Computed values

orthorhombic Au1 Pb4 Rb3 [Pmmn]
functional: r²SCAN
electron effective mass along the c axis: 0.31 m₀
electron effective mass along a: 0.54 m₀
effective electron mass in the b direction: 0.70 m₀

tetragonal Am1 K1 Na1 Nb1 O5 [P4/nmm]
functional: r²SCAN
effective mass of conduction electrons within the a–b plane: 7.8 m₀

monoclinic Ag1 Ce1 Na1 S3 [P21/m]
functional: r²SCAN
effective electron mass in the b direction: 44 m₀

orthorhombic As4 K2 Si1 Zn3 [C222]
functional: r²SCAN
electron effective mass along a: 0.18 m₀
electron effective mass along the c axis: 0.18 m₀
effective electron mass in the b direction: 2.5 m₀